Calculated properties

## K4CdP2 (space group R-3m)
r2SCAN results
unit cell volume (hexagonal axes, 21 atoms): 757.9 Å³

## Pd2PtCu (space group P4/mmm)
SevenNet-0 (machine-learned potential) results
unit cell volume (4 atoms): 58.29 Å³
volume per atom: 14.57 Å³

## Ga4P3As (space group P3m1)
PBEsol results
unit cell volume (8 atoms): 165.7 Å³

## Ca2SbH (space group P4/nmm)
PET-MAD-S 1.6 (machine-learned potential) results
unit cell volume (Z = 2): 182.6 Å³

## YAgO2 (space group P63/mmc)
PET-OMAD-S+D3(BJ) (machine-learned potential) results
unit cell volume: 126.3 Å³
number of atoms in the cell: 8

## Mg4In4Sn (space group I4/mmm)
PBEsol results
unit cell volume (Z = 2): 418.0 Å³

## LaLi2InO4 (space group P-3m1)
SevenNet-0 (machine-learned potential) results
unit cell volume: 128.2 Å³
number of formula units Z: 1
volume per atom: 16.02 Å³

## CoPd (space group P-6m2)
r2SCAN results
unit cell volume: 26.22 Å³
number of formula units Z: 1
volume per atom: 13.11 Å³

## CaCd2As2 (space group P-3m1)
PBEsol+D3 results
unit cell volume: 114.5 Å³
number of atoms in the cell: 5
volume per atom: 22.90 Å³

## Mg3Sc4Al (space group P4/mmm)
PBEsol results
unit cell volume: 172.5 Å³
number of formula units Z: 1

## TaTi3Si4 (space group Pm)
optB88-vdW results
unit cell volume (8 atoms): 120.4 Å³

## HgSbO2I (space group P21/m)
vdW-DF2 results
unit cell volume: 265.4 Å³
number of atoms in the cell: 10

## TaSi2 (space group Cccm)
r2SCAN results
unit cell volume: 346.3 Å³
number of formula units Z: 8
volume per atom: 14.43 Å³

## ZrB3 (space group P-31m)
r2SCAN results
unit cell volume: 697.7 Å³
number of formula units Z: 18
volume per atom: 9.690 Å³

## La6N4TeS (space group C2/m)
HISS results
unit cell volume: 518.7 Å³
number of formula units Z: 2

## beta-Ge3N4
BEEF-vdW results
unit cell volume: 179.1 Å³
number of formula units Z: 2
volume per atom: 12.79 Å³

## Pb5HgSeTe5 (space group P3m1)
r2SCAN results
unit cell volume (12 atoms): 399.5 Å³
volume per atom: 33.29 Å³

## CrAl2Ga2 (space group Fmmm)
PBEsol results
unit cell volume: 352.1 Å³
number of atoms in the cell: 20
volume per atom: 17.60 Å³

## GaS (space group Fm-3m)
PBE+D3(BJ) results
unit cell volume (Z = 4): 140.7 Å³

## L12 CrCo3
SevenNet-l3i5 (machine-learned potential) results
unit cell volume: 42.33 Å³
number of formula units Z: 1

## TaSbO5 (space group P21/m)
r2SCAN results
unit cell volume: 486.4 Å³
number of atoms in the cell: 28

## CCl3F3Si (space group C2/m)
rVV10 results
unit cell volume: 645.1 Å³
number of formula units Z: 4

## Rb4MoS4 (space group P-43m)
PBE results
unit cell volume: 309.0 Å³
number of formula units Z: 1
volume per atom: 34.34 Å³

## GeSi8C (space group R3m)
r2SCAN results
unit cell volume (hexagonal axes, Z = 3): 551.6 Å³
volume per atom: 18.39 Å³

## Co4Hf4Si7 (space group I4/mmm)
MACE-MPA-0 (machine-learned potential) results
unit cell volume (60 atoms): 829.1 Å³

## MoCrGe2S2 (space group P2/m)
PBEsol results
unit cell volume: 102.8 Å³
number of formula units Z: 1

## ScInGa2O6 (space group R3)
SevenNet-0 (machine-learned potential) results
unit cell volume (hexagonal axes): 338.2 Å³
number of formula units Z: 3
volume per atom: 11.27 Å³

## LaRh3Si2 (space group Imma)
r²SCAN+rVV10 results
unit cell volume: 390.7 Å³
number of atoms in the cell: 24

## Na2GeSnO4 (space group P-6m2)
MACE-MPA-0 (machine-learned potential) results
unit cell volume (8 atoms): 117.7 Å³
volume per atom: 14.71 Å³

## cubic perovskite BaNbO3 (space group Pm-3m)
OFR2 results
unit cell volume: 67.85 Å³
number of formula units Z: 1
volume per atom: 13.57 Å³

## Zn3Se2S (space group Imm2)
Stillinger-Weber (force field) results
unit cell volume: 262.6 Å³
number of formula units Z: 2

## Sr4SSe3 (space group P4/mmm)
PBEsol results
unit cell volume: 231.7 Å³
number of atoms in the cell: 8